Simulation summary

Calculations on the point defect $\mathrm{Va_{Cr}}$ in AgBiCr$_{2}$O$_{8}$ (space group I$\bar{4}$) (crystallographic site 2d, (x, y, z) = (0, 0.5, 0.75)) with r²SCAN with HSE06 band edges (remark: By its imaginary polar vibration the perfect crystal would distort at 0 K, and these numbers are for the undistorted form) yield an unpaired-spin count for q = +1 of 1, an unpaired-spin count for q = 0 of 0.00 and an unpaired-spin count for q = -6 of 0.00.

Calculations on SrIrGe (space group P$\bar{6}$m2) with DFT-r2SCAN yield a CIELAB lightness L* of 77, a CIELAB a* (+ red, − green) of -1, a b* coordinate in CIELAB colour space of 1 and a CIELAB chroma C* of 1.

With DFT-r2SCAN, we obtain for NiPd4CuGa2 (space group P4/mmm) a formation energy from the elements of -0.4 eV atom⁻¹.

Calculations on ullmannite-type BiIrTe with DFT-r2SCAN yield an a-axis lattice thermal conductivity at 300 K (r2SCAN, phonon BTE) of 12.17 W/(m·K), a b-axis lattice thermal conductivity at 300 K from the Boltzmann transport equation with r2SCAN of 12.17 W/(m·K), a c-axis κ$_{lat}$ at 300 K from first-principles Boltzmann transport (r²SCAN) of 12.17 W/(m·K), a r2SCAN BTE mean free path Λ$_{50}$ at 50% thermal conductivity accumulation at 300 K of 115.2 nm, an isotropic average of the lattice thermal conductivity tensor at 300 K without isotopic disorder (phonon Boltzmann equation, r2SCAN meta-GGA) of 12.31 W/(m·K) and a 4-phonon to total scattering rate ratio for heat-carrying modes (phonon BTE, r2SCAN, 300 K) of 3.8 %.

With DFT-HSE06, we obtain for MgNbRuNi (space group F$\bar{4}$3m) a density of states within about 0.2 eV of the Fermi energy of 0.682 states/eV per atom and an average Fermi velocity of 4.112 10⁵ m/s.

Calculations on Ag2B2Se3S (space group P1) with DFT-r2SCAN yield a mean interatomic distance between selenium and its 2 nearest neighbouring atoms of 2.072 angstrom.

Calculations on Cd$_{5}$Zn$_{2}$S$_{6}$Se (space group R3m) with DFT-PBEsol yield a m$_{h}$* (harmonic average over directions) of 0.298 mₑ.

Calculations on Rb$_{4}$CuSi$_{2}$O$_{7}$ (space group P$\bar{1}$) with r²SCAN+U yield a calculated smallest direct band-gap energy E$_{g}$,dir of 2.20 eV.